KGdGeSe4 (space group P2_1) by r²SCAN+rVV10 → conventional cell volume (14 atoms) 395.9 Å³
InS (space group C2/m) by PBE → unit cell volume (Z = 4) 225.5 Å³
beta-MgPd3 (space group Pm-3m) by PET-OMat-S (machine-learned potential) → volume of the unit cell (Z = 1) 62.48 Å³
GeSb2Se5 (space group P2_1/c) by HSE06+D3 → volume of the unit cell (Z = 8) 1714 Å³
SnSi2C2 (space group R3m) by rev-vdW-DF2 → conventional cell volume (hexagonal axes) 439.6 Å³, number of atoms in the cell 30, volume per atom 14.65 Å³
YAuAgGa (space group Imm2) by PBEsol → volume of the unit cell (8 atoms) 152.2 Å³
beta-yttrium disilicate (space group C2/m) by PBEsol → unit cell volume (22 atoms) 285.1 Å³
CoZnPF (space group Pnma) by r²SCAN+rVV10 → volume of the unit cell (Z = 4) 205.4 Å³
mercury sulfide (space group P6_3mc) by PBEsol → unit-cell volume 206.6 Å³, number of atoms in the cell 8
Ti3Ru8Al (space group R3m) by r2SCAN → unit cell volume (hexagonal axes) 541.1 Å³, number of formula units Z 3
Gd3SiON3H2 (space group Cmc2_1) by r2SCAN → volume of the unit cell (Z = 4) 543.2 Å³
Sr4In6O12Te (space group I-43m) by PBEsol → unit cell volume 1062 Å³, number of atoms in the cell 46